DFT results

Formula, Symmetry, expt., Theory, Phonon entropy at 50 K [J/(mol K)], Phonon entropy at 100 K [J/(mol K)], Phonon entropy at 200 K [J/(mol K)], Phonon entropy at 298 K [J/(mol K)], Phonon entropy at 600 K [J/(mol K)], Phonon entropy at 1000 K [J/(mol K)]
BaNiCo₃O₈, "R3̄m, no. 166", -, r2SCAN+U, 18, 51, 131, 212, 400, 556
SrGa₂SnO₆, "R3̄, no. 148", -, r²SCAN, 13, 48, 125, 194, 344, 466
CdZn₂Se₃, "Cc, no. 9", -, r2SCAN+rVV10, 35.4, 90.0, 174.0, 229.8, 331.8, 407.4
HfFeIrGa, "F4̄3m, no. 216", -, r²SCAN, 9.6, 39.6, 93.2, 130.0, 197.6, 248.0
In2Se5, Cc, -, r2SCAN+rVV10, 57.4, 128.1, 228.9, 294.7, 413.7, 502.6
NiFeGaO₄, "Imma, no. 74", -, r2SCAN+U, 3.5, 21.0, 70.7, 117.6, 221.9, 307.3
FeSn₂(CN)₆, "P3̄, no. 147", -, r2SCAN+rVV10, 33, 96, 212, 306, 507, 675
La₃MnS₆, "Cmc2₁, no. 36", -, r2SCAN+rVV10, 41, 119, 249, 339, 507, 633
HfCoAs, "Pnma, no. 62", -, r²SCAN, 6.9, 28.2, 66.6, 93.6, 144.0, 181.8
Cu₂AuF₈, "P1̄, no. 2", -, r2SCAN+rVV10, 31, 86, 192, 278, 452, 588
Ti₂In₂N, "R3̄m, no. 166", -, r²SCAN, 14.0, 45.5, 100.5, 141.5, 222.0, 284.0
BaGe₇P₁₂, "R3̄, no. 148", -, r²SCAN, 54, 164, 378, 540, 864, 1114
LiPbP₃O₉, "P1̄, no. 2", -, r²SCAN, 28, 78, 174, 255, 441, 602
Ca4Bi6O13, Amm2, "standard entropy = 574.1 J/(mol K) (298.15 K, low-temperature heat capacity)", r²SCAN, 71, 198, 430, 612, 978, 1263
Mg₂FeNbO₆, "R3, no. 146", -, r2SCAN+U, 4, 27, 96, 162, 310, 431
Ba2ScSbO6, Fm-3m, -, r²SCAN, 14, 57, 147, 221, 376, 499